{"compound": "Ru2TiGe", "space_group": "Fm-3m, no. 225", "method": "DFT-r2SCAN", "unit cell volume [Å³]": 221.0, "number of formula units Z": 4, "volume per atom [Å³]": 13.81}
{"compound": "Sn2CdBeSbAs3", "space_group": "Cm, no. 8", "method": "DFT-r2SCAN", "unit cell volume (16 atoms) [Å³]": 424.1}
{"compound": "TaAu3Se3S", "space_group": "R3m, no. 160", "method": "DFT-PBEsol", "unit cell volume (hexagonal axes, Z = 3) [Å³]": 637.4, "volume per atom [Å³]": 26.56}
{"compound": "VY11B18O3", "space_group": "P3m1, no. 156", "method": "DFT-r2SCAN", "unit cell volume (33 atoms) [Å³]": 395.0}
{"compound": "δ-Ni3Nb", "method": "DFT-r2SCAN", "unit cell volume [Å³]": 96.32, "number of formula units Z": 2, "volume per atom [Å³]": 12.04}
{"compound": "Zr6TlAl6C9Sb2", "space_group": "P-3m1", "method": "r²SCAN+rVV10", "unit cell volume [Å³]": 348.2, "number of formula units Z": 1}
{"compound": "HgSr2Ge", "space_group": "Fm-3m, no. 225", "method": "r²SCAN+SOC", "unit cell volume [Å³]": 471.9, "number of formula units Z": 4}
{"compound": "Pt5Os", "space_group": "Cmmm, no. 65", "method": "DFT-PBEsol", "unit cell volume (Z = 2) [Å³]": 178.0}
{"compound": "Cd6TeSe5", "space_group": "P1, no. 1", "method": "DFT-r2SCAN", "unit cell volume [Å³]": 318.4, "number of atoms in the cell": 12}
{"compound": "Dy2SmO4I", "space_group": "Cmcm, no. 63", "method": "DFT-PBE", "unit cell volume [Å³]": 596.8, "number of atoms in the cell": 32}
{"compound": "TlMoAsS", "space_group": "R3m, no. 160", "method": "r²SCAN+rVV10", "unit cell volume (hexagonal axes, 12 atoms) [Å³]": 244.4}
{"compound": "Cs2TeCl4Br2", "space_group": "I4/mmm, no. 139", "method": "optB88-vdW", "unit cell volume (18 atoms) [Å³]": 604.6}
{"compound": "VTa2TiS8", "space_group": "P2/m, no. 10", "method": "r²SCAN+D3(BJ)", "unit cell volume [Å³]": 229.0, "number of atoms in the cell": 12}
{"compound": "Ga2Ag2STe3", "space_group": "P1, no. 1", "method": "DFT-r2SCAN", "unit cell volume [Å³]": 224.8, "number of formula units Z": 1, "volume per atom [Å³]": 28.10}
{"compound": "Mg2Sc2Cu", "space_group": "I4/mmm", "method": "DFT-PBEsol", "unit cell volume (10 atoms) [Å³]": 203.0, "volume per atom [Å³]": 20.30}
{"compound": "Al3Rh2Ru", "space_group": "P4/mmm, no. 123", "method": "DFT-HSE06", "unit cell volume (6 atoms) [Å³]": 78.49, "volume per atom [Å³]": 13.08}
{"compound": "SnTi3O8", "space_group": "P2, no. 3", "method": "DFT-r2SCAN", "unit cell volume [Å³]": 127.8, "number of atoms in the cell": 12, "volume per atom [Å³]": 10.65}
{"compound": "Ga2Co", "space_group": "P4/mmm, no. 123", "method": "DFT-r2SCAN", "unit cell volume [Å³]": 43.84, "number of formula units Z": 1, "volume per atom [Å³]": 14.61}
{"compound": "TaNbAs2", "space_group": "Imm2", "method": "DFT-r2SCAN", "unit cell volume [Å³]": 139.9, "number of formula units Z": 2}
{"compound": "CrHfSi", "space_group": "Pnma, no. 62", "method": "DFT-PBE", "unit cell volume [Å³]": 182.5, "number of atoms in the cell": 12}
{"compound": "BiTiO3", "space_group": "Pm-3m", "method": "DFT-PBEsol", "unit cell volume [Å³]": 60.32, "number of atoms in the cell": 5, "volume per atom [Å³]": 12.06}
{"compound": "TiZr2B2", "space_group": "P4/mbm, no. 127", "method": "DFT-r2SCAN", "unit cell volume (10 atoms) [Å³]": 142.7}
{"compound": "zinc-blende CuCl", "method": "DFT-PBE", "unit cell volume (8 atoms) [Å³]": 160.0}
{"compound": "Sn2ZrSe6", "space_group": "P-3m1, no. 164", "method": "r²SCAN+D3(BJ)", "unit cell volume (Z = 1) [Å³]": 234.3}
{"compound": "Al4C2Ge", "space_group": "R3m, no. 160", "method": "DFT (LDA)", "unit cell volume (hexagonal axes, Z = 3) [Å³]": 289.2}
{"compound": "CoAl7MoNb2", "space_group": "Cm, no. 8", "method": "r²SCAN+rVV10", "unit cell volume (Z = 2) [Å³]": 330.4, "volume per atom [Å³]": 15.02}
{"compound": "Ag2EuSiS4", "space_group": "I222, no. 23", "method": "DFT-r2SCAN", "unit cell volume (Z = 2) [Å³]": 345.9, "volume per atom [Å³]": 21.62}
{"compound": "Li2ZnSnS2Se2", "space_group": "C2", "method": "ωB97X", "unit cell volume (Z = 2) [Å³]": 367.6}
{"compound": "SnFeNbLi", "space_group": "F-43m, no. 216", "method": "DFT-PBEsol", "unit cell volume [Å³]": 226.0, "number of formula units Z": 4}
{"compound": "ZrHfAsP", "space_group": "R3m, no. 160", "method": "DFT-HSE06", "unit cell volume (hexagonal axes) [Å³]": 227.4, "number of atoms in the cell": 12, "volume per atom [Å³]": 18.95}
{"compound": "Zr3Pb4TeO13", "space_group": "R3m, no. 160", "method": "r²SCAN+rVV10", "unit cell volume (hexagonal axes, Z = 3) [Å³]": 920.4}
{"compound": "Sc3SiB5", "space_group": "P-3m1, no. 164", "method": "r²SCAN+rVV10", "unit cell volume [Å³]": 202.9, "number of atoms in the cell": 18}